O4SSr [P6422], at 300 K / DFT (r2SCAN) / median vg (heat carriers) 2.6 km/s
hexagonal Ge2Sb2Te5 / r2SCAN+rVV10 (remark: has imaginary modes) / minimum phonon frequency (negative if imaginary) -55 1/cm / largest phonon frequency in the Brillouin zone 173 1/cm
AgGa2Sc2 [P4/mbm], neutral Vac(Ga), 30-atom cell / DFT-PBEsol / N(E) within ~0.4 eV of EF 0.680 states/eV per atom
bcc Cs / optB86b-vdW (remark: from a calculation that gave no moduli) / single-crystal elastic constant C44 1.4 GPa / single-crystal elastic constant C66 1.4 GPa [measured: C44 1.48 GPa (bcc, single crystal, 78 K)]